Compound, Space group, Theory, Static dielectric constant
Zr3Pd4Bi2Sb2, I-42m, r²SCAN, 22
CoS2O6F2, "P-3, trigonal", r2SCAN+U+rVV10 and HSE06, 4